{"formula": "Na₃Ag₂AuF₆", "sg": "C2/m, No. 12", "xc": "HSE06", "remark": "doubtful: it includes the strain energy of another functional's geometry", "enthalpy of mixing ΔH_mix from the C2/m end members NaAgF₂ and NaAuF₂ [meV atom⁻¹]": -13.87}